Simulation summary

- Al4SiO8 (C2/m): Boltzmann equation in r²SCAN share of the lattice thermal conductivity that is tunnelling between modes at 600 K by the Boltzmann equation in r2SCAN 9.00 %, ratio of the best direction's lattice thermal conductivity to the worst's at 600 K by the Boltzmann equation in r2SCAN 2.35, lattice thermal conductivity in its worst direction at 600 K by the Boltzmann equation in r2SCAN 7.73 W/(m K), mean width of the phonons, as a share of their frequency, at 600 K by the Boltzmann equation in r2SCAN 2.40 %, mean lattice thermal conductivity in r2SCAN at 600 K 12.3 W/(m K)